First-principles data

Formula, Space group, Case, Theory, Mean distance to the nearest neighbour [Å], Mean distance from the K site to its 3 nearest neighbours [Å]
KZrPO5, C2/c, in the AgZrPO5 lattice, DFT (r2SCAN), 1.754, 2.463